Calculated properties

Task: estimate the HSE06 result for neutral interstitial palladium in La5Pd2Ga in Fmmm (cell size N_atoms = 32).
Answer: density of states within about 0.4 eV of the Fermi energy 0.783 states/eV per atom

Q: What does r2SCAN give for CaBiO(CO3)F in Pcca?
A: The O 2p orbital occupancy per atom is 4.9, the normalized first moment of the occupied O 2p projected density of states about the VBM is -3.06 eV, the F 2p orbital occupancy per atom is 5.8 and the normalized first moment of the occupied F 2p projected density of states about the VBM is -3.23 eV.

Q: What does PBEsol+D3(BJ) give for NaAgC2 (110) in P4/mmm (d_slab = 7.9 Å)?
A: The conduction band minimum below the vacuum level is 3.6 eV.

Q: What does r2SCAN+D3(BJ) give for MgZn3Se2Te2 in P3m1 (-1.2% (0001) biaxial strain)?
A: The elastic strain energy is 2.470 meV per atom and the mean biaxial stress (tension positive) is -1.283 GPa.

Q: What does r2SCAN with HSE06 band edges give for a substitutional nitrogen impurity at the oxygen site in Sr2YSbO6 in P2_1/c (4e Wyckoff site, (x, y, z) = (0.27, 0.7, 0.04))?
A: The 0–0 transition energy for electron capture starting from charge state 0 is 3.26 eV.

Q: What does HSE06 give for LiTlO2 in I4_1/amd?
A: The theoretical electronic band gap is 1.3 eV.

Task: estimate the r2SCAN result for Ni2ScO4 in I4_1/a.
Answer: theoretical direct band gap 0.86 eV

Task: estimate the PET-OMAD-S (machine-learned potential) result for Mg2Cd2S3Se in Cm.
Answer: bulk elastic modulus 55 GPa

Q: What does PET-OMat-S (machine-learned potential) give for α-TiAu?
A: The E_f is -0.5 eV/atom.

Q: What does PBEsol give for HfTaIr6 in Fm-3m?
A: The theoretical electronic band gap is 0.0 eV.

Q: What does QSGW with the vertex give for BeZnSi2P4 in I-4?
A: The fundamental gap from vertex-corrected quasiparticle self-consistent GW is 2.28 eV and the lowest direct QP bandgap (QSGW incl. vertex correction) is 2.28 eV.

Task: estimate the r2SCAN+rVV10 result for ScUBr6 in C2/m.
Answer: energy above hull (E_hull) 82 meV per atom, cohesive energy (E_coh) 4.17 eV/atom, mass per unit volume 4.86 g/cm^3 and formation energy E_f calculated with spin–orbit coupling (SOC) -1.759 eV/atom

Q: What does r2SCAN+rVV10 give for P6_3/mmc C (0001) on top of P-3m1 Sb2Te (0001)?
A: The separation work is 0.295 J/m^2, the smallest cross-interface atomic separation is 3.81 Å and the work function difference (film minus the substrate) is 0.00460 eV.

Task: estimate the a learned potential result for amorphous silicon titanium scandium oxide (Ti/(Si+Ti+Sc) = 0.1, Sc/(Si+Ti+Sc) = 0.05).
Answer: ρ_mass 2.278 g/cm^3, number density of atoms 65.291 atoms/nm³ and mean cation co-ordination number 4.073

Q: What does r2SCAN give for CdSiF6 in R-3?
A: The frequency of the lowest Γ-point optical mode (negative values denote imaginary frequencies) is 122.8 1/cm, the mean clamped-ion dielectric constant is 2.113, the long-wavelength refractive index n∞ averaged over polarisation directions is 1.454 and the ne − no is 0.008.

Task: estimate the vdW-DF-cx result for Cs in Im-3m.
Answer: magnetic moment 0.2 μB per atom

Q: What does r2SCAN give for the (101) surface of WNi4 in I4/m (no spin)?
A: The γ_surf is 3.1 J/m^2.

Q: What does r2SCAN give for Cs2HgCdF6 in Fm-3m?
A: The ΔE(VB1–VB2) is 0.00 eV.

Task: estimate the r2SCAN result for YHfRh2 in P4/mmm.
Answer: EFG Vzz (Y) -5.69 ×10²¹ V/m², asymmetry parameter of the electric field gradient at Y 0.00, EFG Vzz (Hf) 0.85 ×10²¹ V/m², asymmetry parameter of the electric field gradient at Hf 0.00, absolute value of eQV_zz/h at the hafnium nucleus 69.3 MHz and highest Hf NQR frequency 14.8 MHz

Task: estimate the r2SCAN result for Mo2Ga2C in P6_3/mmc.
Answer: critical temperature Tc (Coulomb pseudopotential μ* = 0.10) 0.12 K and critical temperature Tc (Coulomb pseudopotential μ* = 0.16) 0.00 K

Q: What does HSE06 give for hydrogen at an interstitial site in TbSF in P4/nmm (remark: 4f levels left out)?
A: The transition level ε(1+/0) measured from the VBM is 2.15 eV and the transition level ε(1+/0) measured down from the CBM is 0.02 eV.

Q: What does PBEsol give for B19 WIr in Pmma?
A: The E_f is -0.3 eV/atom.

Task: estimate the r2SCAN result for NaPuO4 in P2_1/c.
Answer: effective mass of electrons 3.60 mₑ

Task: estimate the PBEsol result for SrSnAs in Cmcm.
Answer: E_f -0.6 eV/atom